Computed values

With r2SCAN, we obtain for CuGa2 on 4H-SiC(000-1) an interface energy per unit area of 1.03 J m⁻².
Calculations on Ta3Nb2Ag in P4/mmm, #123 with r2SCAN yield a c-axis resistivity scaling figure of merit (ρ_0λ) of 15.76 10⁻¹⁶ Ω m².